First-principles data

According to r2SCAN, FeZn2HgS4 in P-4m2 has a volume of the conventional unit cell (Z = 1) of 167.7 Å³.
At the rev-vdW-DF2 level, Sn3SO6 in P2_1/m shows a volume of the conventional unit cell (Z = 2) of 310.1 Å³.
At the rigid-ion Morse (force field) level, TiO2 in P3221 shows a volume of the conventional unit cell of 172.7 Å³ and a number of formula units Z of 3.
At the LDA level, WMoReS9 in P3m1 shows a volume of the conventional unit cell of 292.0 Å³, a number of atoms in the cell of 12 and a volume per atom of 24.33 Å³.
According to PET-MAD-S 1.6 (machine-learned potential), Hg4Po3Te in Pm-3m has a volume of the conventional unit cell (8 atoms) of 239.0 Å³ and a volume per atom of 29.88 Å³.
According to CHGNet 0.3.0+D3(BJ) (machine-learned potential), ordered Zr0.5Ti0.5O2 in I4_1/a has a volume of the conventional unit cell of 260.5 Å³, a number of atoms in the cell of 24 and a volume per atom of 10.85 Å³.
According to r2SCAN, AlAg2BS4 in I-4 has a volume of the conventional unit cell of 298.2 Å³, a number of formula units Z of 2 and a volume per atom of 18.64 Å³.
At the RPBE level, Mg3Cd3S5Se in Pmm2 shows a volume of the conventional unit cell of 248.8 Å³, a number of atoms in the cell of 12 and a volume per atom of 20.74 Å³.
According to LDA, NiPtCoMn in Pmmm has a volume of the conventional unit cell of 45.91 Å³, a number of formula units Z of 1 and a volume per atom of 11.48 Å³.
According to r2SCAN, low clinoenstatite MgSiO3 has a volume of the conventional unit cell (Z = 8) of 423.2 Å³.
According to SevenNet-0+D3(BJ) (machine-learned potential), PdK2Cl6 in Fm-3m has a volume of the conventional unit cell (Z = 4) of 896.4 Å³.
At the r2SCAN level, β-As2Te3 shows a volume of the conventional unit cell (hexagonal axes) of 443.2 Å³, a number of formula units Z of 3 and a volume per atom of 29.55 Å³.
According to r2SCAN, Hf4MgS8 in C2/m has a volume of the conventional unit cell (Z = 2) of 556.7 Å³.
At the SevenNet-l3i5 (machine-learned potential) level, W2SO9 in Cmmm shows a volume of the conventional unit cell (24 atoms) of 327.5 Å³.
According to r2SCAN, NbSnSrN3 in Cc has a volume of the conventional unit cell of 491.5 Å³, a number of formula units Z of 4 and a volume per atom of 20.48 Å³.
At the MACE-MPA-0 (machine-learned potential) level, Zr8Si in I4/mmm (remark: doubtful: it relaxed to a cell whose proportions differ from the given one's by over 8%) shows a volume of the conventional unit cell (Z = 2) of 390.9 Å³.
At the r2SCAN level, Zn11MgSc in C2/m shows a volume of the conventional unit cell of 395.7 Å³ and a number of formula units Z of 2.
According to r2SCAN+rVV10, Bi7VSb24Se48 in Cm has a volume of the conventional unit cell (160 atoms) of 4525 Å³.
According to PBE, ordered Hg0.25Zn0.75Se in Cm has a volume of the conventional unit cell (16 atoms) of 404.7 Å³.
According to r2SCAN, Sc4C2SbHF in P6_3mc has a volume of the conventional unit cell of 258.3 Å³ and a number of atoms in the cell of 18.
At the PET-OMat-S (machine-learned potential) level, NbV2TiO8 in C2/m shows a volume of the conventional unit cell of 266.0 Å³ and a number of formula units Z of 2.
According to PET-OMAD-S (machine-learned potential), ordered CdTe0.75Se0.25 in Cm has a volume of the conventional unit cell (16 atoms) of 522.7 Å³.
At the r2SCAN level, Ti6IrGa3 in P21/m shows a volume of the conventional unit cell (20 atoms) of 312.2 Å³.
At the LDA level, Al3Co2W in P4/mmm shows a volume of the conventional unit cell of 73.58 Å³ and a number of atoms in the cell of 6.